Calculated properties

r2SCAN run on Sr₁₀As₂Se₇ (space group Pnnm, no. 58), (010)-oriented surface finished: surface ionization energy = 2.7 eV
r²SCAN+rVV10 run on Cs₂Sc₂UTe₆ (space group C2/m, no. 12) finished: per-atom electron population of the occupied Cs(5p) states = 6.0, occupied Cs 5p band centre relative to the VBM = -9.12 eV, per-atom electron population of the occupied Sc(3d) states = 1.6, per-atom electron population of the occupied U(6d) states = 2.4, per-atom electron population of the occupied U(5f) states = 2.9, occupied U 5f band centre relative to the VBM = -0.69 eV
r2SCAN run on SrMg8Ga4 (space group I4/mmm) finished: V/N = 21 Å³ per atom
r²SCAN+rVV10 run on cubic CdSe (110) on cubic TmN (100) finished: work of separation = 0.584 J m⁻², shortest interatomic distance across the interface = 2.34 Å, interface dipole Δ = 1.30 eV
HSE06 run on YMoO₃ (space group Pnma, no. 62) finished: computed lowest direct bandgap = 2.67 eV, computed electronic band gap Eg with SOC included = 2.67 eV
a learned potential run on (Al₂O₃)₀.₅₀₉(Y₂O₃)₀.₃₀₉(SiO₂)₀.₁₈₂ glass finished: mass density = 3.758 g/cm³, number density = 79.105 atoms/nm³, average cation coordination = 5.095
r2SCAN run on Ba₅Ga₂Bi (space group I4/mcm, no. 140) finished: size of the Bi NMR quadrupolar coupling CQ = 134 MHz, highest NQR transition frequency for Bi = 22.3 MHz
r²SCAN with HSE06 band edges run on MgB₄ (space group Pnma, no. 62), Al_B defect, growth environment most conducive to this defect, lattice site 4c (0.05, 0.25, 0.65) finished: defect formation energy with EF halfway between the VBM and CBM = 2.76 eV
r²SCAN+rVV10 run on LaRhSb (space group I4₁md, no. 109) finished: Fermi-level DOS projected onto La 5d orbitals (per eV per La atom) = 0.35, Fermi-level DOS projected onto La 4f orbitals (per eV per La atom) = 0.079, Fermi-level DOS projected onto Rh 4d orbitals (per eV per Rh atom) = 0.53, Fermi-level DOS projected onto Sb 5s orbitals (per eV per Sb atom) = 0.020, Fermi-level DOS projected onto Sb 5p orbitals (per eV per Sb atom) = 0.41
r²SCAN+SOC run on Ba₃SrO₄ (space group Pm3̄m, no. 221) finished: V/N = 20 Å³ per atom
MACE-MPA-0 (machine-learned potential) run on Ta4ReTe10 (space group Cm) (remark: doubtful: it includes the strain energy of another functional's geometry) finished: E_f = -0.3 eV per atom
HSE06 run on Na2NpN3 (space group C2/m) finished: computed lowest direct bandgap = 2.14 eV, computed electronic band gap Eg with SOC included = 1.63 eV, computed SOC-corrected minimum direct gap = 1.67 eV
r2SCAN run on Ca₂MgCrN₄ (space group Pmn2₁, no. 31), (010)-oriented surface, top layer Ca₂N₂, then MgCr, from the bulk band edges finished: surface electron affinity = 1.5 eV
r2SCAN run on Ir2Se3 (space group R-3c) finished: Se-site Vzz = -10.1 ×10²¹ V/m², EFG asymmetry parameter η at the Se site = 0.20
r2SCAN run on CuSc₆Se₃S₂ (space group C2/m, no. 12) finished: unscreened Drude ħω_p = 2.53 eV, unscreened plasma energy (minimum over polarisation directions) = 2.46 eV, lowest plasmon energy = 18.31 eV, −ε′/ε″ (633 nm) = 0.16, absorptance averaged over the solar spectrum in the opaque limit = 53 %, fraction of daylight transmitted by a 10-nm-thick film = 53 %
r²SCAN with HSE06 band edges run on ZnBe₂S₃ (space group Fdd2, no. 43), Sᵢ defect, in the growth limit that most favours this defect finished: defect formation energy with EF halfway between the VBM and CBM = 2.93 eV